r2SCAN predicts that Sn$_3$W(PO$_4$)$_6$ (space group #146) (for T = 300 K) has a cubic anharmonic force as a percentage of the harmonic force at classical thermal displacements of 13.